Simulation summary

LaSc2Zn (space group P4/mmm) was studied in MS-PBEl, where its unit cell volume (Z = 1) equals 99.71 Å³.